Simulation summary

r²SCAN gives Co3Ni3Pt2 [R-3m] a signed distance to the hull of all other phases (positive above) of 22 meV atom⁻¹ and a density of states at the Fermi energy of 0.84 per eV per atom.
r²SCAN+rVV10 predicts that MgTlBi [P4/nmm] has a net spin moment of 0.00 μB per atom.
r²SCAN+rVV10 predicts that rhombohedral KAuF6 (potassium hexafluoroaurate) [R-3] has a calculated Eg^dir of 2.79 eV.
r²SCANh predicts that rhombohedral B1 Ir2 Pt7 [R3m] has a mass per unit volume of 20.57 g/cc.
r²SCAN predicts that rhombohedral Ni4 P9 Sn3 [R3] has a net spin moment of 0.00 μB per atom.
r²SCAN predicts that cubic Cu3 N1 Ni1 [Pm-3m] has a mass per unit volume of 8.14 g/cc, a signed distance to the hull of all other phases (positive above) of 328 meV atom⁻¹, a cohesive energy of 3.91 eV/atom and a density of states at the Fermi energy of 0.16 per eV per atom.
HSE06 predicts that cubic Ca3 O4 Pb1 [Pm-3m] has a net spin moment of 0.00 μB per atom.
PBEsol+DMFT at 600 K with U = 12 eV, paramagnetic gives O'3-sodium nickel oxide [C2/m] (u: 12.0, double counting: following, kelvin: 600) a charge gap of the paramagnetic DMFT solution of 0.0 eV, a largest PM-state long-lived site magnetic moment along one axis calculated with DMFT of 1.0 μ_B and a largest single-axis instantaneous local moment from dynamical mean-field theory of 1.39 μ_B.
r²SCAN+rVV10 predicts that hexagonal Co1 F1 O3 P1 [P6_3mc] has a net spin moment of 0.00 μB per atom.
r²SCAN with spin-orbit coupling predicts that trigonal Bi2 Sn2 Sr1 [P-3m1] has a r2SCAN+SOC band gap of 0.00 eV.
r²SCAN+rVV10 predicts that orthorhombic Ba1 Hg1 O2 [Pnnm] has a formation energy from the elements of -1.76 eV/atom.
r²SCAN gives GdNiGe2 [Cmcm] a mass per unit volume of 8.41 g/cc, a signed distance to the hull of all other phases (positive above) of -22 meV atom⁻¹, a cohesive energy of 4.84 eV/atom and a density of states at the Fermi energy of 0.40 per eV per atom.
PBE+D3(BJ) predicts that a free-standing 2D crystal of monoclinic Bi1 Sb3 Te6 [Pm] (2-layer slab) has a cleavage energy Ecl of 0.46 J m⁻².
a fit to the RPA's screening (on r²SCAN's bands) predicts that rhombohedral BaSrTi2O6 (BST50) [R3m] has a screening wave vector of 1.44 Å⁻¹.
r²SCAN predicts that W6FeP2 [P-4m2] (no spin) has a bulk modulus B of 289 GPa.
r²SCAN predicts that hexagonal Ca1 F6 Pb2 [P-62m] has an electronic dielectric constant of 3.31, a wavenumber of the softest optical phonon of 27 cm⁻¹ and a highest vibrational frequency of 400 cm⁻¹.